First-principles data

Task: estimate the PET-OMat-S (machine-learned potential) result for GaAlNAs [P-4m2].
Answer: cell volume 132.4 Å³ and number of formula units Z 2

Task: estimate the r2SCAN+rVV10 result for K2PCl5 [I4mm].
Answer: unit cell volume 431.5 Å³ and number of formula units Z 2

Q: What does r2SCAN+U give for Fe₂OF₃ [C2]?
A: The conventional cell volume (36 atoms) is 416.5 Å³.

Q: What does DFT (LDA) give for ZrSnSe₄ [Imm2]?
A: The cell volume V (12 atoms) is 278.0 Å³.

Q: What does DFT (r2SCAN) give for Ni₇Zn₃ [Cmmm]?
A: The unit cell volume (20 atoms) is 222.4 Å³ and the volume per atom is 11.12 Å³.

Task: estimate the DFT-PBE result for Pr₂V₃Cu₉P₇ [Pm].
Answer: unit-cell volume (21 atoms) 300.5 Å³

Task: estimate the DFT (r2SCAN) result for ThPtSn [F-43m].
Answer: volume of the conventional unit cell (12 atoms) 314.0 Å³ and volume per atom 26.17 Å³

Task: estimate the DFT-PBEsol result for MoCr₇ [I4/mmm].
Answer: unit cell volume 187.5 Å³ and number of atoms in the cell 16

Task: estimate the DFT (r2SCAN) result for ZnCo₂O₃ [Cc].
Answer: unit cell volume 280.8 Å³, number of formula units Z 4 and volume per atom 11.70 Å³

Q: What does DFT (r2SCAN) give for La₅PtIn₂ [Pbam]?
A: The volume of the unit cell (16 atoms) is 521.0 Å³.

Q: What does DFT-PBEsol give for AuAlS₂ [R3̄m]?
A: The cell volume V (hexagonal axes) is 228.5 Å³ and the number of atoms in the cell is 12.

Q: What does r2SCANh give for ScInO₃ [R3c]?
A: The cell volume (hexagonal axes) is 363.9 Å³ and the number of formula units Z is 6.

Task: estimate the PET-OMat-S (machine-learned potential) result for ZrSn₃O₈ [P4̄m2].
Answer: cell volume V (12 atoms) 172.2 Å³

Task: estimate the HISS result for V₂CrMo₂ [I4mm].
Answer: volume of the conventional unit cell (Z = 2) 134.1 Å³

Q: What does DFT (LDA) give for Po₃Sb₂ [R3̄m]?
A: The unit cell volume (hexagonal axes, 15 atoms) is 501.2 Å³.

Q: What does r2SCAN+rVV10 give for Tl₂PdBr₃F [Amm2]?
A: The conventional cell volume is 393.4 Å³ and the number of formula units Z is 2.

Task: estimate the DFT (r2SCAN) result for ScAlN₂ [P4/mmm].
Answer: conventional cell volume 40.21 Å³, number of atoms in the cell 4 and volume per atom 10.05 Å³

Task: estimate the DFT (r2SCAN) result for ScTi₂O₅ [C2/c].
Answer: unit-cell volume 355.8 Å³ and number of atoms in the cell 32

Q: What does DFT-PBEsol give for VMn2 [I4/mmm]?
A: The unit cell volume (6 atoms) is 66.52 Å³.

Task: estimate the PET-OMAD-S (machine-learned potential) result for Hf2SiGe3N8 [Cm].
Answer: unit cell volume (28 atoms) 303.6 Å³

Task: estimate the rVV10 result for SnZrMoS6 [P3m1].
Answer: unit cell volume (9 atoms) 194.8 Å³

Q: What does DFT (r2SCAN) give for BaCaAl₄Si₄O₁₆ [P1̄]?
A: The unit cell volume is 711.9 Å³ and the number of formula units Z is 2.

Q: What does DFT-PBEsol give for KNaH₂O₂ [Pm]?
A: The cell volume V (6 atoms) is 79.07 Å³ and the volume per atom is 13.18 Å³.

Task: estimate the optB86b-vdW result for HfSiS [P4/nmm].
Answer: conventional cell volume (Z = 2) 99.18 Å³